First-principles data

KLaRu2O6 (Amm2) was studied in r2SCAN, where its cell volume (Z = 2) equals 244.5 Å³ and its volume per atom equals 12.22 Å³.

Within r2SCAN, Ga₁₃P₂ (#166) is found to have a unit cell volume (hexagonal axes, Z = 3) of 1028 Å³.

Within PBE, InAs (indium(III) arsenide) (#71) is found to have a unit cell volume of 95.21 Å³ and a number of atoms in the cell of 4.

TiZrSi₂ (#31) was studied in PBE, where its unit-cell volume equals 130.8 Å³ and its number of formula units Z equals 2.